Computed values

* RbZnPuF6 [Imma]: r2SCAN shifted to the HSE06 gap refractive index in the long-wavelength limit 1.50, ion-clamped dielectric constant 2.24, 589 nm refractive index 1.51, optical birefringence (λ → ∞) 0.021, birefringence (λ = 589 nm) 0.025, Abbe's number 71
* Y4Ti3GeO14 [#166]: r2SCAN shifted to the HSE06 gap refractive index in the long-wavelength limit 2.11, ion-clamped dielectric constant 4.47, 589 nm refractive index 2.17, optical birefringence (λ → ∞) 0.013, birefringence (λ = 589 nm) 0.012, Abbe's number 29
* RaTi(AsO4)2 [#12]: r2SCAN shifted to the HSE06 gap refractive index in the long-wavelength limit 1.83, ion-clamped dielectric constant 3.34, 589 nm refractive index 1.86, optical birefringence (λ → ∞) 0.041, birefringence (λ = 589 nm) 0.046, Abbe's number 31
* LiAcO2 [#63]: r2SCAN shifted to the HSE06 gap refractive index in the long-wavelength limit 1.98, ion-clamped dielectric constant 3.90, 589 nm refractive index 2.01, optical birefringence (λ → ∞) 0.059, birefringence (λ = 589 nm) 0.061, Abbe's number 43
* Ca2AcNbN4 [#31]: r2SCAN shifted to the HSE06 gap refractive index in the long-wavelength limit 2.34, ion-clamped dielectric constant 5.49, 589 nm refractive index 2.46, optical birefringence (λ → ∞) 0.033, birefringence (λ = 589 nm) 0.043, Abbe's number 15
* Zr(HPO3)2 [P-3]: r2SCAN+rVV10 shifted to the HSE06 gap refractive index in the long-wavelength limit 1.70, ion-clamped dielectric constant 2.90, 589 nm refractive index 1.72, optical birefringence (λ → ∞) 0.066, birefringence (λ = 589 nm) 0.069, Abbe's number 49
* Na2Al(CO3)(PO4) [#11]: r2SCAN shifted to the HSE06 gap refractive index in the long-wavelength limit 1.52, ion-clamped dielectric constant 2.31, 589 nm refractive index 1.53, optical birefringence (λ → ∞) 0.081, birefringence (λ = 589 nm) 0.084, Abbe's number 80
* Cs2SrNb2O7 [#12]: r2SCAN shifted to the HSE06 gap refractive index in the long-wavelength limit 2.04, ion-clamped dielectric constant 4.17, 589 nm refractive index 2.10, optical birefringence (λ → ∞) 0.071, birefringence (λ = 589 nm) 0.074, Abbe's number 25